First-principles data

formula & symmetry & system & functional & interstitial Cu migration barrier along the lowest-energy path [eV] \\
\hline
Ba$_3$Sc$_2$Te$_2$O$_{12}$ & Pn$\bar{3}$m, No. 224 & ion: Cu, by: interstitial, directions: 1 & r2SCAN (on a learned potential's structures, which DFT didn't relax again where its forces were small, with any size correction from that potential's own relaxations) & 3.86 \\